{"compound": "AgGaTe2", "space_group": "I-42d, no. 122", "method": "r2SCAN+rVV10 with independent particles and HSE06's gap", "spread of the absorption onset energy E_onset between polarisations [eV]": 0.18, "electronic contribution to the relative permittivity at the independent-particle level": 9.22, "theoretical maximum solar cell efficiency for a film 500 nm thick [%]": 29.1, "linear absorption coefficient at a wavelength of 589 nm [per μm]": 7.60, "experiment": "electronic permittivity = 11.86 (chalcopyrite, in the basal plane)"}
{"compound": "LaTa3O6", "space_group": "P6322, no. 182", "system": "gap: HSE06, wavelength: 589, thickness: 500", "method": "r2SCAN with independent particles and HSE06's gap", "spread of the absorption onset energy E_onset between polarisations [eV]": 0.10, "linear absorption coefficient at a wavelength of 589 nm [per μm]": 0.00, "theoretical maximum solar cell efficiency for a film 500 nm thick [%]": 8.8, "electronic contribution to the relative permittivity at the independent-particle level": 7.12}